Calculated properties

compound & space group & functional & net magnetic moment μ [μ_B/atom] \\
\hline
rhombohedral Tl2CoGeO6 & R3 & r2SCAN+U & 0.0 \\